DFT results

crystal, space group, theory, remark, magnetic moment per formula unit [μB]
half-Heusler LiInSi, -, r2SCAN+rVV10, -, 0.00
titanium disulfide, "Ibam, No. 72", r2SCAN+rVV10, -, 0.00
strontium manganese iron oxide (Sr₂MnFeO₆), "P4/mmm, No. 123", DFT-PBE, other calculations of this phase find no net moment, 6.7
Mo2IrCo, P3m1, r2SCAN+rVV10, another spin order may be lower, 1.29
Co₄PtZn₄ intermetallic, "I4/mmm, No. 139", DFT (r2SCAN), -, 0.00
strontium chromium fluoride (SrCrF₆), "R3̄, No. 148", LDA+U, -, 2.0
Th7Hf3O20, P1, DFT (r2SCAN), -, 0.00
rubidium copper zinc sulfide (RbCuZn₃S₄), "R3m, No. 160", HSEsol, -, 0.00
Ba5Sc2Nb14O23F2, I4/mmm, DFT (r2SCAN), -, 0.00
Mg4Nb2O9, P-3c1, DFT (r2SCAN), -, 0.00
MnNiC₂O₆, "R3̄, No. 148", HSE03, -, 3.0
ScP3O9, R32, DFT (r2SCAN), -, 0.00
BaMn2As2, I4/mmm, LDA (VWN), -, 0.00
Fe3Al, Fm-3m, OFR2, -, 6.07
chromium lead phosphide (CrPbP), "P2₁/c, No. 14", DFT-PBE, another spin order may be lower, 2.17
beta-lutetium pyrosilicate, -, hybrid DFT (HSE06), -, 0.00
MgZn₃₁O₁₆S₁₆, "C2, No. 5", r2SCANh, -, 0.00
tungsten manganese selenide (W₃MnSe₈), "R3̄m, No. 166", r2SCAN+rVV10, another spin order may be lower, 2.07
pyrite FeS2, Pa-3, DFT (r2SCAN), -, 0.00
vanadium iron rhodium silicide (V₄Fe₇RhSi₄), "P4̄3m, No. 215", MS-PBEl, another spin order may be lower, 4.69
iron metagermanate, "P1, No. 1", r2SCAN+U, -, 0.00
PtC8S4F12, P21/c, r2SCAN+D4, -, 0.00
iron titanium oxide (Fe₈Ti₃O₁₆), "P1̄, No. 2", r2SCAN+U, -, 16.00
VRh₆Ga intermetallic, "P4/mmm, No. 123", DFT (r2SCAN), -, 0.00
yttrium manganese copper oxide (YMn₄Cu₃O₁₂), "Im3̄, No. 204", DFT (r2SCAN), -, 16.0
strontium magnesium silicide (Sr₂MgSi₂), "P4/mbm, No. 127", DFT (r2SCAN), -, 0.6
Tl₂CdSiTe₄, "I4̄2m, No. 121", r2SCAN+rVV10, -, 0.00
Zn2SbI, I-42d, r2SCAN+rVV10, -, 0.00
nickel cobalt molybdenum oxide (Ni₂CoMoO₆), "P1̄, No. 2", r2SCAN+U, the magnetic order is undecided, 0.5
BaMg7Cd24Te32, Fmm2, HSEsol, -, 0.00
Hf8O13Se3, P1, DFT (r2SCAN), -, 0.00
LuCo₂Be₄ intermetallic, "P4₂/mnm, No. 136", DFT (r2SCAN), -, 0.00